PdIr₃Sr₂Sb₄ (P4̄m2) by r2SCAN → mean atoms-in-molecules (AIM) charge on Sr 1.43 e, mean atoms-in-molecules (AIM) charge on Ir -1.15 e, mean atoms-in-molecules (AIM) charge on Pd -0.50 e, mean atoms-in-molecules (AIM) charge on Sb 0.28 e
In₃ZnCa₂ (Pmm2) by r2SCAN → mean atoms-in-molecules (AIM) charge on Ca 1.35 e, mean atoms-in-molecules (AIM) charge on Zn -0.50 e, mean atoms-in-molecules (AIM) charge on In -0.73 e
Al₈Ni₄Y (I4/mmm) by r2SCAN → mean atoms-in-molecules (AIM) charge on Y 1.54 e, mean atoms-in-molecules (AIM) charge on Ni -2.20 e, mean atoms-in-molecules (AIM) charge on Al 0.91 e
Os₂NiSr₃O₉ (P3̄m1) by r2SCAN+U → mean atoms-in-molecules (AIM) charge on Sr 1.65 e, mean atoms-in-molecules (AIM) charge on Ni 1.42 e, mean atoms-in-molecules (AIM) charge on Os 2.32 e, mean atoms-in-molecules (AIM) charge on O -1.22 e